formula	space group	functional	valence-band spin-splitting energy [meV]	valence-band spin-splitting strength α$_v$ [eV Å]	spin splitting Δ$_{CB}$ [meV]	CB spin-splitting coefficient α [eV Å]
KLiBaBr4	P21/m	r2SCAN + spin-orbit coupling	0.00	0.00	0.00	0.00